Calculations on Na2Tl2IrO6 [No. 12] with DFT (r2SCAN) yield a mean field temperature of 447 K and a Curie Weiss temperature of 447 K. With r2SCAN+U, we obtain for CuP2O6 [No. 15] a mean field temperature of 3.3 K, a Curie Weiss temperature of -3.0 K, a magnon bandwidth of 1.8 meV, a fastest magnon speed of 1.2 km/s and a slowest magnon speed of 0.05 km/s.